formula & symmetry & system & method & remark & result & measured \\
\hline
SrSnSb2O8 & C2/m & - & HSE06+BSE & - & binding energy of the lowest direct exciton 0.792 eV; energy of the lowest bright exciton 2.628 eV; refractive index at 589 nm with excitons 2.008 & - \\
BeNa2GeS4 & I-4 & on the lattice of BeAg2GeS4 & HSE06+BSE & - & binding energy of the lowest direct exciton 0.883 eV; energy of the lowest bright exciton 3.983 eV; onset of strong absorption (10 per μm) 3.900 eV; reflectance at 589 nm 15.40 %; refractive index at 589 nm 2.292 & - \\
C4H6 & C2/m & -2.25% biaxial strain in the (001) plane & HSE06+BSE & - & binding energy of the lowest direct exciton 2.090 eV; energy of the lowest bright exciton 4.332 eV; refractive index at 589 nm with excitons 1.756 & - \\
Mg2C3 & Pnnm & at 6 GPa & HSE06+BSE & - & binding energy of the lowest direct exciton 0.674 eV; onset of strong absorption (10 per μm) 2.951 eV; reflectance at 589 nm 19.39 %; refractive index at 589 nm 2.574 & - \\
SnC2N4 & Pn-3m & - & HSE06+BSE & - & binding energy of the lowest direct exciton 1.702 eV; energy of the lowest bright exciton 4.037 eV; refractive index at 589 nm with excitons 1.611 & - \\
Ge3PO4F3 & P1 & - & G0W0+BSE & - & binding energy of the lowest direct exciton 1.296 eV; energy of the lowest bright exciton 5.907 eV; refractive index at 589 nm with excitons 1.779 & - \\
KAgC2 & P4/mmm & - & HSE06+BSE & - & binding energy of the lowest direct exciton 0.899 eV; refractive index at 589 nm with excitons 2.207 & - \\
C6H2Cl4 & P2_1/c & - & HSE06+BSE & - & binding energy of the lowest direct exciton 1.572 eV; refractive index at 589 nm with excitons 1.992 & - \\
La3LuO6 & P3m1 & at 10 GPa & HSE06+BSE & doubtful & binding energy of the lowest direct exciton 0.509 eV; refractive index at 589 nm with excitons 2.199 & - \\
C4BiSbO6 & Cm & - & G0W0+BSE & - & binding energy of the lowest direct exciton 1.441 eV; refractive index at 589 nm with excitons 2.068 & - \\
beta-CuCNS & R3m & - & HSE06+BSE & - & binding energy of the lowest direct exciton 0.418 eV; energy of the lowest bright exciton 3.254 eV; refractive index at 589 nm with excitons 2.321 & - \\
LiCa2AlO4 & I-42m & - & HSE06+BSE & - & binding energy of the lowest direct exciton 0.848 eV; energy of the lowest bright exciton 4.629 eV; refractive index at 589 nm with excitons 1.779 & - \\
Sc2HfO5 & C2/c & - & HSE06+BSE & - & binding energy of the lowest direct exciton 0.658 eV; energy of the lowest bright exciton 5.433 eV; refractive index at 589 nm with excitons 2.127 & - \\
Rb2PdH6 & Fm-3m & +0.5% biaxial strain in the (001) plane & G0W0+BSE & - & binding energy of the lowest direct exciton 1.385 eV; refractive index at 589 nm with excitons 1.763 & - \\
ordered LaTa0.5Nb0.5O4 & Cm & - & G0W0+BSE & doubtful & binding energy of the lowest direct exciton 0.506 eV; energy of the lowest bright exciton 4.235 eV; refractive index at 589 nm with excitons 2.293 & - \\
Na4H2ClBr & P2/m & at 6 GPa & HSE06+BSE & - & binding energy of the lowest direct exciton 0.730 eV; energy of the lowest bright exciton 4.478 eV; refractive index at 589 nm with excitons 1.971 & - \\
C4H8N10O8 & P-1 & -0.8% biaxial strain in the (010) plane & HSE06+BSE & - & binding energy of the lowest direct exciton 2.133 eV; energy of the lowest bright exciton 2.181 eV & - \\
Ca3Ga3Si2SbO14 & P321 & - & HSE06+BSE & - & binding energy of the lowest direct exciton 0.756 eV; energy of the lowest bright exciton 4.835 eV; refractive index at 589 nm with excitons 1.848 & - \\
MgSc2HfO6 & R-3 & - & G0W0+BSE & - & binding energy of the lowest direct exciton 0.911 eV; energy of the lowest bright exciton 6.080 eV; refractive index at 589 nm with excitons 2.027 & - \\
SrO2 & C2/c & - & HSE06+BSE & - & binding energy of the lowest direct exciton 2.490 eV; energy of the lowest bright exciton 4.666 eV; refractive index at 589 nm with excitons 1.836 & - \\
TiGeSi2O8 & Immm & +1.6% biaxial strain in the (001) plane, other dimensions held & HSE06+BSE & - & binding energy of the lowest direct exciton 0.619 eV; refractive index at 589 nm with excitons 2.113 & - \\
BaAuAlF6 & P312 & at 1.5 GPa & G0W0+BSE & - & binding energy of the lowest direct exciton 2.774 eV; refractive index at 589 nm with excitons 1.506 & - \\
SrSc2O4 & Fd-3m & on the lattice of CaSc2O4 & HSE06+BSE & - & binding energy of the lowest direct exciton 0.741 eV; energy of the lowest bright exciton 5.144 eV; refractive index at 589 nm with excitons 2.055 & - \\
BaSiCl6 & Fm-3m & - & HSE06+BSE & - & binding energy of the lowest direct exciton 1.922 eV; energy of the lowest bright exciton 3.323 eV & - \\
SrCa2F6 & P-31m & +0.8% biaxial strain in the (0001) plane & HSE06+BSE & - & binding energy of the lowest direct exciton 1.588 eV; energy of the lowest bright exciton 7.151 eV; refractive index at 589 nm with excitons 1.489 & - \\
K3HCl2 & P-3m1 & - & HSE06+BSE & - & binding energy of the lowest direct exciton 1.640 eV; energy of the lowest bright exciton 3.637 eV; refractive index at 589 nm with excitons 1.792 & - \\
Sc2MgO4 & R3m & - & HSE06+BSE & - & binding energy of the lowest direct exciton 0.590 eV; refractive index at 589 nm with excitons 1.958 & - \\
thortveitite-type Sc2Ge2O7 & - & at 9 GPa & HSE06+BSE & - & binding energy of the lowest direct exciton 0.937 eV; energy of the lowest bright exciton 5.790 eV; onset of strong absorption (10 per μm) 5.820 eV; reflectance at 589 nm 11.06 %; refractive index at 589 nm 1.997 & Sc2Ge2O7 (C2/m) at ambient pressure: refractive index 1.847 \\
Na2LaO6I & R-3 & -2% biaxial strain in the (11-20) plane & HSE06+BSE & doubtful & binding energy of the lowest direct exciton 1.660 eV; refractive index at 589 nm with excitons 1.907 & - \\
MgYScHfO6 & R3 & -2.4% biaxial strain in the (0001) plane & HSE06+BSE & - & binding energy of the lowest direct exciton 0.955 eV; energy of the lowest bright exciton 5.505 eV; refractive index at 589 nm with excitons 2.081 & - \\
BeMnS2 & I-42d & - & HSE06+BSE & - & binding energy of the lowest direct exciton 0.472 eV; energy of the lowest bright exciton 3.481 eV; onset of strong absorption (10 per μm) 3.368 eV; reflectance at 589 nm 17.83 %; refractive index at 589 nm 2.462 & - \\
BaSr2AlO4F & I4/mcm & -2.4% biaxial strain in the (110) plane & HSE06+BSE & - & binding energy of the lowest direct exciton 0.742 eV; refractive index at 589 nm with excitons 1.913 & - \\